Calculated properties

r2SCAN+SOC predicts that holes in TiS3 (No. 11) (remark: The undoped crystal's own electrons and holes change the coefficient by 10 μV/K or more up to 10¹⁹ per cm³ at 600 K and up to 10¹⁹ at 900 K, and the second set's often at heavier doping and lower temperature too. Those values hang on the gap, and on giving electrons and holes the same relaxation time. r2SCAN usually makes a gap too narrow. HSE06 gives these bands a gap of 1.08 eV) has a peak relaxation-time-normalized power factor at 300 K of 8.7 ×10¹⁰ W/(m K² s), a peak relaxation-time-normalized power factor at 600 K of 23 ×10¹⁰ W/(m K² s) and a peak relaxation-time-normalized power factor at 900 K of 40 ×10¹⁰ W/(m K² s).

DFT (r2SCAN) predicts that Gd3RhAl3Ge2 (No. 189) has an interband ε2 at 0.5 eV of 13, an interband ε2 at 0.75 eV of 9.2, an interband ε2 at 1 eV of 13, an interband ε2 at 1.25 eV of 21, an interband ε2 at 1.5 eV of 25 and an interband ε2 at 2 eV of 19.

r2SCAN+U predicts that CaCo3(P2O7)2 (No. 14) has a formation energy per atom of -2.38 eV per atom.

r2SCAN+rVV10 with HSE06 band edges gives RbTmS2(10-14) on V2MoO8(010) (remark: 4f levels left out) a band offset VBM(film) − VBM(substrate) of 1.31 eV and a band offset CBM(film) − CBM(substrate) of 2.54 eV.

r2SCAN+rVV10 gives Ba2GaSbAs (No. 11) a Ba 5d partial density of states at the Fermi level per eV per Ba atom of 0.44, a Ga 4s partial density of states at the Fermi level per eV per Ga atom of 0.12, a Ga 4p partial density of states at the Fermi level per eV per Ga atom of 0.46, a Sb 5s partial density of states at the Fermi level per eV per Sb atom of 0.044, a Sb 5p partial density of states at the Fermi level per eV per Sb atom of 0.31 and an As 4s partial density of states at the Fermi level per eV per As atom of 0.005.

r2SCAN+rVV10 with HSE06 band edges gives monolayer BiOBr on Ti3C2Cl2 (remark: this method failed a lab check: a barrier's change between two contacts, against spectra) a Schottky barrier Φp of 3.229 eV.

DFT (r2SCAN) predicts that Hg_{Zn} (8-fold site) in Sc5CoZn4 (No. 123) (1 in every 16 substituted) (remark: doubtful: two programs disagree under PBEsol) has a total spin magnetic moment of the cell of 2.087 Bohr magnetons and a largest atomic spin magnetic moment of 1.416 Bohr magnetons.

DFT (r2SCAN) predicts that ThGe3 (No. 63) has a net magnetization of 0.00 μB per atom.